r²SCAN+U predicts that NiSO4 (Cmcm) has a Ni 3d PDOS per atom integrated over occupied states of 8.2, an occupied Ni 3d band center relative to the valence band maximum of -2.74 eV, a S 3p PDOS per atom integrated over occupied states of 1.2, an occupied S 3p band center relative to the valence band maximum of -6.79 eV, an O 2p PDOS per atom integrated over occupied states of 4.9 and an occupied O 2p band center relative to the valence band maximum of -3.59 eV.
r²SCAN+rVV10 predicts that C10H13N3O (No. 2) has a N 2p PDOS per atom integrated over occupied states of 3.7 and an occupied N 2p band center relative to the valence band maximum of -4.81 eV.
r²SCAN gives Sn5PtCa3 (No. 189) a Pt 5d PDOS per atom integrated over occupied states of 9.2, a platinum 5d band centre (filled states only, Fermi level at zero) of -3.59 eV, a Sn 5s PDOS per atom integrated over occupied states of 1.6, a tin 5s band centre (filled states only, Fermi level at zero) of -7.42 eV, a Sn 5p PDOS per atom integrated over occupied states of 3.1 and a tin 5p band centre (filled states only, Fermi level at zero) of -2.93 eV.
r²SCAN+U gives VMgTl2Cl6 (No. 14) a Tl 6s PDOS per atom integrated over occupied states of 2.0, an occupied Tl 6s band center relative to the valence band maximum of -4.16 eV, a Tl 6p PDOS per atom integrated over occupied states of 0.7, a V 3d PDOS per atom integrated over occupied states of 3.6, an occupied V 3d band center relative to the valence band maximum of -0.89 eV and a Cl 3p PDOS per atom integrated over occupied states of 5.6.
r²SCAN predicts that GaPtTa (No. 194) has a Ga 4p PDOS per atom integrated over occupied states of 2.5 and a gallium 4p band centre (filled states only, Fermi level at zero) of -4.16 eV.
r²SCAN gives TcReTa6 (No. 139) a Ta 5d PDOS per atom integrated over occupied states of 4.0, a tantalum 5d band centre (filled states only, Fermi level at zero) of -2.12 eV, a Re 5d PDOS per atom integrated over occupied states of 6.0, a rhenium 5d band centre (filled states only, Fermi level at zero) of -2.58 eV, a Tc 4d PDOS per atom integrated over occupied states of 6.1 and a technetium 4d band centre (filled states only, Fermi level at zero) of -2.47 eV.
r²SCAN+U predicts that PbFe3O(PO4)3 (P21/m) has a Pb 6s PDOS per atom integrated over occupied states of 1.9, an occupied Pb 6s band center relative to the valence band maximum of -4.75 eV, a Pb 6p PDOS per atom integrated over occupied states of 0.8, an occupied Pb 6p band center relative to the valence band maximum of -3.72 eV, a Fe 3d PDOS per atom integrated over occupied states of 5.6 and an occupied Fe 3d band center relative to the valence band maximum of -5.75 eV.
r²SCAN predicts that VW8Mo4 (R-3m) has a V 3d PDOS per atom integrated over occupied states of 3.9, a vanadium 3d band centre (filled states only, Fermi level at zero) of -1.92 eV, a W 5d PDOS per atom integrated over occupied states of 4.9, a tungsten 5d band centre (filled states only, Fermi level at zero) of -3.01 eV, a Mo 4d PDOS per atom integrated over occupied states of 5.2 and a molybdenum 4d band centre (filled states only, Fermi level at zero) of -3.07 eV.
r²SCAN predicts that RhCrNb2 (No. 123) has a Nb 4d PDOS per atom integrated over occupied states of 4.1, a niobium 4d band centre (filled states only, Fermi level at zero) of -2.85 eV, a Cr 3d PDOS per atom integrated over occupied states of 5.2, a chromium 3d band centre (filled states only, Fermi level at zero) of -1.88 eV, a Rh 4d PDOS per atom integrated over occupied states of 8.2 and a rhodium 4d band centre (filled states only, Fermi level at zero) of -3.52 eV.
r²SCAN gives Ba4CaAg (C2/c) a Ba 5p PDOS per atom integrated over occupied states of 6.0, a barium 5p band centre (filled states only, Fermi level at zero) of -14.67 eV, an Ag 4d PDOS per atom integrated over occupied states of 9.9 and a silver 4d band centre (filled states only, Fermi level at zero) of -4.91 eV.
r²SCAN+rVV10 predicts that Gd2Cl3 (No. 12) has a Gd 5d PDOS per atom integrated over occupied states of 1.8, an occupied Gd 5d band center relative to the valence band maximum of -2.48 eV, a Gd 4f PDOS per atom integrated over occupied states of 7.0, an occupied Gd 4f band center relative to the valence band maximum of -5.93 eV, a Cl 3p PDOS per atom integrated over occupied states of 5.4 and an occupied Cl 3p band center relative to the valence band maximum of -5.59 eV.
r²SCAN predicts that VGa2Al (I-4m2) has a V 3d PDOS per atom integrated over occupied states of 4.2, a vanadium 3d band centre (filled states only, Fermi level at zero) of -1.68 eV, a Ga 4s PDOS per atom integrated over occupied states of 1.0, a gallium 4s band centre (filled states only, Fermi level at zero) of -6.89 eV, a Ga 4p PDOS per atom integrated over occupied states of 2.2 and a gallium 4p band centre (filled states only, Fermi level at zero) of -4.39 eV.
r²SCAN gives Mo6NiTe8 (No. 1) a Te 5p PDOS per atom integrated over occupied states of 4.2 and a tellurium 5p band centre (filled states only, Fermi level at zero) of -3.11 eV.
r²SCAN gives Gd2GeB2O8 (No. 60) a Gd 5d PDOS per atom integrated over occupied states of 1.1, an occupied Gd 5d band center relative to the valence band maximum of -2.55 eV, a Gd 4f PDOS per atom integrated over occupied states of 7.1, an occupied Gd 4f band center relative to the valence band maximum of -2.12 eV, a Ge 4s PDOS per atom integrated over occupied states of 0.6 and an occupied Ge 4s band center relative to the valence band maximum of -7.13 eV.
r²SCAN+rVV10 gives RhTb7Br12 (No. 148) a Tb 5d PDOS per atom integrated over occupied states of 1.8, an occupied Tb 5d band center relative to the valence band maximum of -3.33 eV, a Rh 4d PDOS per atom integrated over occupied states of 8.0, an occupied Rh 4d band center relative to the valence band maximum of -3.15 eV, a Br 4p PDOS per atom integrated over occupied states of 5.3 and an occupied Br 4p band center relative to the valence band maximum of -5.45 eV.
r²SCAN+rVV10 gives C8H8Br2O6 (P21/c) a C 2p PDOS per atom integrated over occupied states of 2.4, an occupied C 2p band center relative to the valence band maximum of -4.94 eV, a H 1s PDOS per atom integrated over occupied states of 0.4, an occupied H 1s band center relative to the valence band maximum of -6.80 eV, an O 2p PDOS per atom integrated over occupied states of 4.7 and an occupied O 2p band center relative to the valence band maximum of -3.92 eV.
r²SCAN gives Tm3Mn3Ga2Si (P-62m) a Tm 5d PDOS per atom integrated over occupied states of 2.2, a thulium 5d band centre (filled states only, Fermi level at zero) of -2.14 eV, a Mn 3d PDOS per atom integrated over occupied states of 5.5, a manganese 3d band centre (filled states only, Fermi level at zero) of -3.13 eV, a Ga 4s PDOS per atom integrated over occupied states of 1.2 and a gallium 4s band centre (filled states only, Fermi level at zero) of -6.49 eV.
r²SCAN+rVV10 gives NH4HF2 (No. 53) a N 2p PDOS per atom integrated over occupied states of 4.2, an occupied N 2p band center relative to the valence band maximum of -4.68 eV, a H 1s PDOS per atom integrated over occupied states of 0.4, an occupied H 1s band center relative to the valence band maximum of -4.87 eV, a F 2p PDOS per atom integrated over occupied states of 5.7 and an occupied F 2p band center relative to the valence band maximum of -0.88 eV.
r²SCAN+rVV10 predicts that K6I3Br2Cl (No. 12) has a Cl 3p PDOS per atom integrated over occupied states of 5.8 and an occupied Cl 3p band center relative to the valence band maximum of -1.71 eV.
r²SCAN predicts that PuGe2 (No. 141) has a Pu 6d PDOS per atom integrated over occupied states of 2.3, a plutonium 6d band centre (filled states only, Fermi level at zero) of -3.47 eV, a Pu 5f PDOS per atom integrated over occupied states of 5.5, a plutonium 5f band centre (filled states only, Fermi level at zero) of -0.98 eV, a Ge 4s PDOS per atom integrated over occupied states of 1.2 and a germanium 4s band centre (filled states only, Fermi level at zero) of -8.83 eV.
r²SCAN predicts that Ga4Pd3Ba2Ge (No. 115) has a Ba 5p PDOS per atom integrated over occupied states of 5.9, a barium 5p band centre (filled states only, Fermi level at zero) of -13.41 eV, a Pd 4d PDOS per atom integrated over occupied states of 9.4, a palladium 4d band centre (filled states only, Fermi level at zero) of -3.17 eV, a Ga 4s PDOS per atom integrated over occupied states of 1.3 and a gallium 4s band centre (filled states only, Fermi level at zero) of -6.10 eV.
r²SCAN predicts that PtCuIn (P4/nmm) has a Pt 5d PDOS per atom integrated over occupied states of 9.1, a platinum 5d band centre (filled states only, Fermi level at zero) of -3.44 eV, a Cu 3d PDOS per atom integrated over occupied states of 9.8, a copper 3d band centre (filled states only, Fermi level at zero) of -2.79 eV, an In 5s PDOS per atom integrated over occupied states of 1.2 and an indium 5s band centre (filled states only, Fermi level at zero) of -6.09 eV.
r²SCAN+rVV10 predicts that Sn2BaO3 (No. 29) has a Ba 5p PDOS per atom integrated over occupied states of 5.9, an occupied Ba 5p band center relative to the valence band maximum of -12.50 eV, a Sn 5s PDOS per atom integrated over occupied states of 1.4, an occupied Sn 5s band center relative to the valence band maximum of -5.18 eV, a Sn 5p PDOS per atom integrated over occupied states of 1.4 and an occupied Sn 5p band center relative to the valence band maximum of -3.56 eV.
r²SCAN predicts that Ca4YO(BO3)3 (Cm) has an Y 4d PDOS per atom integrated over occupied states of 1.2, an occupied Y 4d band center relative to the valence band maximum of -2.27 eV, a B 2p PDOS per atom integrated over occupied states of 1.1, an occupied B 2p band center relative to the valence band maximum of -4.13 eV, an O 2p PDOS per atom integrated over occupied states of 5.1 and an occupied O 2p band center relative to the valence band maximum of -2.28 eV.
r²SCAN+rVV10 predicts that C5H5Br2N3 (No. 60) has a Br 4p PDOS per atom integrated over occupied states of 5.0 and an occupied Br 4p band center relative to the valence band maximum of -3.25 eV.
r²SCAN predicts that YRb2F5 (No. 62) has a Rb 4p PDOS per atom integrated over occupied states of 6.0, an occupied Rb 4p band center relative to the valence band maximum of -6.70 eV, an Y 4d PDOS per atom integrated over occupied states of 1.0, an occupied Y 4d band center relative to the valence band maximum of -1.69 eV, a F 2p PDOS per atom integrated over occupied states of 5.7 and an occupied F 2p band center relative to the valence band maximum of -0.90 eV.
r²SCAN+rVV10 gives NH4NaS (No. 166) a N 2p PDOS per atom integrated over occupied states of 4.2, an occupied N 2p band center relative to the valence band maximum of -7.94 eV, a H 1s PDOS per atom integrated over occupied states of 0.5, an occupied H 1s band center relative to the valence band maximum of -8.14 eV, a S 3p PDOS per atom integrated over occupied states of 5.2 and an occupied S 3p band center relative to the valence band maximum of -0.45 eV.
r²SCAN predicts that Ta3O7F (No. 65) has a Ta 5d PDOS per atom integrated over occupied states of 2.2, an occupied Ta 5d band center relative to the valence band maximum of -4.17 eV, an O 2p PDOS per atom integrated over occupied states of 4.9, an occupied O 2p band center relative to the valence band maximum of -2.73 eV, a F 2p PDOS per atom integrated over occupied states of 5.6 and an occupied F 2p band center relative to the valence band maximum of -4.32 eV.
r²SCAN predicts that Sn2ZnMgBa (No. 119) has a Sn 5p PDOS per atom integrated over occupied states of 3.9 and a tin 5p band centre (filled states only, Fermi level at zero) of -2.55 eV.
r²SCAN gives Cu5PdNi2 (No. 12) a Ni 3d PDOS per atom integrated over occupied states of 9.0, a nickel 3d band centre (filled states only, Fermi level at zero) of -1.21 eV, a Pd 4d PDOS per atom integrated over occupied states of 9.5, a palladium 4d band centre (filled states only, Fermi level at zero) of -3.19 eV, a Cu 3d PDOS per atom integrated over occupied states of 9.8 and a copper 3d band centre (filled states only, Fermi level at zero) of -2.79 eV.
r²SCAN predicts that AuPdY2 (No. 123) has an Y 4d PDOS per atom integrated over occupied states of 2.0, an yttrium 4d band centre (filled states only, Fermi level at zero) of -2.46 eV, a Pd 4d PDOS per atom integrated over occupied states of 9.3, a palladium 4d band centre (filled states only, Fermi level at zero) of -3.29 eV, an Au 5d PDOS per atom integrated over occupied states of 9.6 and a gold 5d band centre (filled states only, Fermi level at zero) of -5.20 eV.
r²SCAN gives La3Pt8Ge (R3m) a Ge 4s PDOS per atom integrated over occupied states of 1.6, a germanium 4s band centre (filled states only, Fermi level at zero) of -8.40 eV, a Ge 4p PDOS per atom integrated over occupied states of 2.6 and a germanium 4p band centre (filled states only, Fermi level at zero) of -3.42 eV.